DFT results

Crystal	Symmetry	Case	Functional	Electronic heat capacity coefficient γ [mJ/(mol K²)]
Ru₂Pt intermetallic	I4/mmm, No. 139	-	PBEsol+DMFT	7.332
RhLi₇ intermetallic	Fm-3m, No. 225	-	PBEsol+DMFT	7.432
NbSiAs	P4/nmm, No. 129	-	PBEsol+DMFT	1.482
TaRu5Si4	P4/mmm	+0.75% biaxial strain in the (110) plane	PBEsol+DMFT	8.25
Ni5Al3	P3m1	-	PBEsol+DMFT	45.976
Pd₃Ni intermetallic	I4/mmm, No. 139	-	PBEsol+DMFT	27.936
niobium tin rhenium selenide Nb₂SnReSe₈	Cm, No. 8	-	PBEsol+DMFT	13.96
tantalum cobalt iridium germanide Ta₄Co₃IrGe₄	R3m, No. 160	-	PBEsol+DMFT	5.34